Simulation summary

In6Se7(10-1) (P21/m) by r²SCAN+rVV10 -> surface energy 0.48 J/m²